Calculated properties

| formula | symmetry | theory | result |
|---|---|---|---|
| Al2IrO5 | No. 15 | r²SCAN | unit cell volume 1482 Å³; number of atoms in the cell 160 |
| Fe2YSi2 | No. 139 | rev-vdW-DF2 | unit cell volume 148.0 Å³; number of formula units Z 2 |
| Ca2Mo3O8 | No. 2 | r2SCAN+U | unit cell volume 174.6 Å³; number of formula units Z 1; volume per atom 13.43 Å³ |
| ordered Zr0.5Ti0.5Se2 | No. 65 | MACE-MPA-0 (machine-learned potential) | unit cell volume (12 atoms) 304.1 Å³; volume per atom 25.34 Å³ |